First-principles data

Compound & Space group & Functional & Result \\
\hline
rhombohedral RbKCl$_{2}$ & R$\bar{3}$m, rhombohedral & r2SCAN+rVV10 & formation energy -2.28 eV atom⁻¹ \\
monoclinic Rh$_{4}$GeAs$_{3}$ & Pm, monoclinic & r2SCAN meta-GGA & density of electronic states at ε$_{F}$ 0.40 per eV per atom \\